DFT results

YbZn2P2O8 in P-1, #2 by DFT-r2SCAN → electrons per atom (filled shells, Yb 5d) 0.8, band centre from the Fermi level (filled shells, Yb 5d) -8.07 eV, electrons per atom (filled shells, Yb 4f) 13.8, band centre from the Fermi level (filled shells, Yb 4f) -0.34 eV, electrons per atom (filled shells, Zn 3d) 9.9, band centre from the Fermi level (filled shells, Zn 3d) -9.05 eV
Be2Co3Si in P-3m1, #164 by DFT-r2SCAN → electrons per atom (filled shells, Co 3d) 8.0, band centre from the Fermi level (filled shells, Co 3d) -2.00 eV, electrons per atom (filled shells, Si 3p) 2.7, band centre from the Fermi level (filled shells, Si 3p) -5.13 eV
Pu4NaCl10 in I4/m, #87 by r²SCAN+U → electrons per atom (filled shells, Pu 6d) 1.0, band centre from the Fermi level (filled shells, Pu 6d) -6.07 eV, electrons per atom (filled shells, Pu 5f) 5.8, band centre from the Fermi level (filled shells, Pu 5f) -0.89 eV, electrons per atom (filled shells, Cl 3p) 5.4, band centre from the Fermi level (filled shells, Cl 3p) -5.58 eV
Zn2AuAg in Cm, #8 by DFT-r2SCAN → electrons per atom (filled shells, Ag 4d) 9.9, band centre from the Fermi level (filled shells, Ag 4d) -5.35 eV, electrons per atom (filled shells, Au 5d) 9.8, band centre from the Fermi level (filled shells, Au 5d) -5.04 eV, electrons per atom (filled shells, Zn 3d) 10, band centre from the Fermi level (filled shells, Zn 3d) -7.84 eV
CoCaTeO5 in C2/c, #15 by r²SCAN+U → electrons per atom (filled shells, O 2p) 5.2, band centre from the valence band top (filled shells, O 2p) -3.36 eV
PtZrH in P4/nmm, #129 by DFT-r2SCAN → electrons per atom (filled shells, Zr 4d) 3.0, band centre from the Fermi level (filled shells, Zr 4d) -3.32 eV, electrons per atom (filled shells, Pt 5d) 8.9, band centre from the Fermi level (filled shells, Pt 5d) -3.43 eV, electrons per atom (filled shells, H 1s) 1.2, band centre from the Fermi level (filled shells, H 1s) -5.97 eV
NaEu(C2O4)(SO3)·3H2O in P-1, #2 by r²SCAN+rVV10 → electrons per atom (filled shells, Eu 5d) 1.1, band centre from the valence band top (filled shells, Eu 5d) -4.41 eV, electrons per atom (filled shells, Eu 4f) 6.2, band centre from the valence band top (filled shells, Eu 4f) -1.21 eV, electrons per atom (filled shells, H 1s) 0.4, band centre from the valence band top (filled shells, H 1s) -7.33 eV
C2H10N2O8P2Zn2 in C2/c by r²SCAN+rVV10 → electrons per atom (filled shells, N 2p) 4.0, band centre from the valence band top (filled shells, N 2p) -7.01 eV, electrons per atom (filled shells, H 1s) 0.5, band centre from the valence band top (filled shells, H 1s) -6.09 eV, electrons per atom (filled shells, Zn 3d) 9.9, band centre from the valence band top (filled shells, Zn 3d) -3.87 eV